First-principles data

orthorhombic barium chromate (space group #62) by LDA (remark: from a calculation that gave no moduli) → stiffness matrix element C11 111 GPa, stiffness matrix element C12 58.5 GPa, stiffness matrix element C13 48.8 GPa, stiffness matrix element C33 128 GPa, stiffness matrix element C44 0.2 GPa, stiffness matrix element C66 20.4 GPa
Pd5PtBi2 (space group Pbam) by r²SCAN → unscreened Drude plasma energy 3.82 eV, energy of the lowest-lying plasmon 18.27 eV, −Re(ε)/Im(ε) at a wavelength of 633 nm 0.03, opaque-surface solar absorptance α<sub>sol</sub> 40 %, T<sub>vis</sub> of a 10 nm film 13 %, width of the energy range where the principal components of Re ε differ in sign 0.00 eV
trigonal NiAl<sub>2</sub>S<sub>4</sub> (space group #164) by r2SCAN+U+rVV10 → energy per unit area required to peel a layer from the bulk 15.6 meV Å⁻², exfoliation energy per unit area without the van der Waals term 2.54 meV Å⁻²
trigonal Ti<sub>3</sub>S<sub>4</sub>SeTe (space group #156) by PET-MAD-S 1.6 (machine-learned potential) (remark: doubtful: it includes the strain energy of another functional's geometry) → enthalpy of formation -1.37 eV per atom
1T-zirconium disulfide, vacancy on the zirconium sublattice, in the growth regime where the defect forms most readily by r2SCAN+rVV10 with HSE06 band edges (remark: further charges may be stable) → formation energy for E<sub>F</sub> in the middle of the band gap 3.23 eV
LaCuGeN (space group P4/nmm) by r²SCAN → mean ε2 over 800–2500 nm (interband only, no Drude term) 8.8
orthorhombic RbPaF<sub>6</sub> (space group #67) by r2SCAN+rVV10 → calculated single-layer band gap 4.70 eV, calculated minimum direct band gap of the monolayer 4.72 eV, calculated single-layer band gap including spin-orbit interaction 4.49 eV
monoclinic AgBi<sub>2</sub>NbO<sub>6</sub> (space group #14) by r²SCAN → stiffness matrix element C<sub>46</sub> 3.7 GPa
Ca2AgAu3Ga4 (space group P-4m2) by r²SCAN → Ca 3d PDOS at E<sub>F</sub> (states/eV/Ca atom) 0.41, Ag 4d PDOS at E<sub>F</sub> (states/eV/Ag atom) 0.072, Au 5d PDOS at E<sub>F</sub> (states/eV/Au atom) 0.10, Ga 4s PDOS at E<sub>F</sub> (states/eV/Ga atom) 0.046, Ga 4p PDOS at E<sub>F</sub> (states/eV/Ga atom) 0.53
BaZnAl (space group P-6m2) by r²SCAN → Fermi-level density of states 0.70 per eV per atom
orthorhombic TiSn<sub>3</sub>O<sub>5</sub> (space group #26) by HSEsol → magnetic moment per atom 0.00 μB per atom
RhTeS2 (space group C2/m) by HSE (remark: without LO-TO splitting) → highest phonon wavenumber at q = 0 (without LO–TO splitting) 373 cm-1
orthorhombic Ti<sub>12</sub>InSn<sub>3</sub> (space group #47) by r²SCAN → DOS at the Fermi level (SOC included) 0.62 per eV per atom
tetragonal gallium phosphide (space group #136) by HSE → density ρ 3.883 g/cc, mean nearest-neighbour distance 2.349 Å, unit-cell parameter a 6.673 Å, c lattice constant 3.868 Å, mean interatomic distance between gallium and its 4 nearest neighbouring atoms 2.372 Å [experimental value: GaP (zinc blende, F-43m): density 4.138 g/cm³]
La10Si3Sb3 (space group P-62m) by r²SCAN → stiffness matrix element C<sub>11</sub> 100 GPa, stiffness matrix element C<sub>12</sub> 41.4 GPa, stiffness matrix element C<sub>13</sub> 29.2 GPa, stiffness matrix element C<sub>33</sub> 78.4 GPa, stiffness matrix element C<sub>44</sub> 27.2 GPa
orthorhombic CuPSe (space group #62) by r²SCAN → Cu-projected mean phonon frequency 142 cm-1, P-projected mean phonon frequency 281 cm-1, Se-projected mean phonon frequency 161 cm-1